Ca3Cu2Zn (space group P4/mmm)
functional: r2SCAN
per-atom electron population of the occupied Cu(3d) states: 9.9
DOS-weighted average of E − E_F over occupied Cu 3d states: -2.78 eV
per-atom electron population of the occupied Zn(3d) states: 10
DOS-weighted average of E − E_F over occupied Zn 3d states: -7.23 eV

AuLi2NpO6 (space group C2/m)
functional: r2SCAN
per-atom electron population of the occupied Au(5d) states: 8.7
barycentre of the filled part of the Au 5d band referenced to the valence band edge E_v: -3.81 eV
per-atom electron population of the occupied Np(6d) states: 1.7
barycentre of the filled part of the Np 6d band referenced to the valence band edge E_v: -3.97 eV
per-atom electron population of the occupied Np(5f) states: 3.5
barycentre of the filled part of the Np 5f band referenced to the valence band edge E_v: -2.55 eV

I6K3O18Tl (space group P-1)
functional: r2SCAN
per-atom electron population of the occupied K(3p) states: 6.0
barycentre of the filled part of the K 3p band referenced to the valence band edge E_v: -10.93 eV
per-atom electron population of the occupied Tl(6s) states: 0.8
barycentre of the filled part of the Tl 6s band referenced to the valence band edge E_v: -5.48 eV
per-atom electron population of the occupied Tl(6p) states: 0.8
barycentre of the filled part of the Tl 6p band referenced to the valence band edge E_v: -3.69 eV

Ac2NaS6Ta (space group R-3)
functional: r2SCAN+rVV10
per-atom electron population of the occupied Ac(6d) states: 1.7
per-atom electron population of the occupied Ac(5f) states: 0.4
barycentre of the filled part of the Ac 5f band referenced to the valence band edge E_v: -2.72 eV
per-atom electron population of the occupied Ta(5d) states: 3.4
per-atom electron population of the occupied S(3p) states: 4.7
barycentre of the filled part of the S 3p band referenced to the valence band edge E_v: -2.37 eV

CrEuHO5 (space group P2_1/c)
functional: r2SCAN
per-atom electron population of the occupied O(2p) states: 4.7
barycentre of the filled part of the O 2p band referenced to the valence band edge E_v: -2.20 eV
per-atom electron population of the occupied H(1s) states: 0.3
barycentre of the filled part of the H 1s band referenced to the valence band edge E_v: -5.08 eV

ZrBeCd (space group Cmcm)
functional: r2SCAN
per-atom electron population of the occupied Zr(4d) states: 3.1
DOS-weighted average of E − E_F over occupied Zr 4d states: -1.56 eV
per-atom electron population of the occupied Cd(4d) states: 9.9
DOS-weighted average of E − E_F over occupied Cd 4d states: -9.25 eV

Zr2Co3Si4 (space group Cmce)
functional: r2SCAN
per-atom electron population of the occupied Zr(4d) states: 3.3
DOS-weighted average of E − E_F over occupied Zr 4d states: -2.82 eV
per-atom electron population of the occupied Co(3d) states: 8.0
DOS-weighted average of E − E_F over occupied Co 3d states: -2.01 eV
per-atom electron population of the occupied Si(3p) states: 2.9
DOS-weighted average of E − E_F over occupied Si 3p states: -4.13 eV

Dy2K2NpSe6 (space group C2/m)
functional: r2SCAN+rVV10
per-atom electron population of the occupied K(3p) states: 6.0
barycentre of the filled part of the K 3p band referenced to the valence band edge E_v: -13.09 eV
per-atom electron population of the occupied Dy(5d) states: 1.8
per-atom electron population of the occupied Np(6d) states: 2.3
per-atom electron population of the occupied Np(5f) states: 3.9
barycentre of the filled part of the Np 5f band referenced to the valence band edge E_v: -0.48 eV